Simulation summary

According to hybrid DFT (HSE06), RbBiF6 (rubidium hexafluorobismuthate) (space group Fm-3m, no. 225) has a volume of the unit cell of 892.5 Å³ and a number of atoms in the cell of 32. At the HSEsol level, Zr2MoGe6 (space group C222, no. 21) shows a cell volume of 295.2 Å³, a number of atoms in the cell of 18 and a volume per atom of 16.40 Å³. At the DFT (r2SCAN) level, SmEr9Bi2Pt2Sn7Ge2SiO42 (space group C2/m, no. 12) shows a unit cell volume (Z = 2) of 1600 Å³ and a volume per atom of 12.12 Å³. At the optB88-vdW level, body-centered tetragonal niobium dioxide (space group I4_1/a, no. 88) shows a unit cell volume (96 atoms) of 1143 Å³. At the SevenNet-0 (machine-learned potential) level, ordered InP0.5As0.5 (space group P3m1, no. 156) shows a cell volume V (8 atoms) of 222.7 Å³. At the vdW-DF3-opt2 level, SnSb2Te4 (space group R-3m, no. 166) shows a unit cell volume (hexagonal axes, Z = 3) of 680.6 Å³. At the MACE-MPA-0 (machine-learned potential) level, MoNi2 (space group Cmcm, no. 63) shows a unit cell volume (12 atoms) of 149.5 Å³. At the DFT (r2SCAN) level, Li2Pd2Se (space group Pn-3m, no. 224) shows a unit cell volume (Z = 2) of 179.4 Å³. According to r²SCAN+D3(BJ)-ATM, RhO2 (space group Pa-3) has a volume of the unit cell of 112.6 Å³ and a number of formula units Z of 4. According to r²SCAN+rVV10, Rb2HgAsBr6 (space group Fm-3m, no. 225) has a unit cell volume (40 atoms) of 1325 Å³. At the HSE06+D3(BJ) level, AsSeCl (space group P21/m) shows a cell volume of 141.4 Å³ and a number of formula units Z of 2. At the DFT-PBEsol level, Sc2TiGe (space group Cmcm, no. 63) (remark: doubtful: it relaxed to a cell whose proportions differ from the given one's by over 8%) shows a cell volume (Z = 4) of 292.2 Å³ and a volume per atom of 18.26 Å³.